monoclinic Ag2SrGeSe2S2 in No. 5; r2SCAN meta-GGA; low-frequency dielectric constant: 14.2